First-principles data

- VTaC (space group P3m1, No. 156): PBEsol+DMFT at 600 K with a fixed double counting, paramagnetic gap in the paramagnetic DMFT spectral function 0.0 eV, effective mass enhancement from dynamical mean-field theory 1.15, DMFT-calculated electronic heat capacity coefficient per f.u. 2.5 mJ/(mol K²), maximum DMFT instantaneous local moment √⟨m_z²⟩ 1.77 μ_B, max. long-lived local moment mz (DMFT, PM phase) 0.07 μ_B